crystal, theory, ε(+/−) depth [eV], effective electron correlation energy U [eV]
Sn center in Al11Ga36In1N48, HSE (32% exact exchange) with Kumagai-Oba charge correction, -0.238, 0.544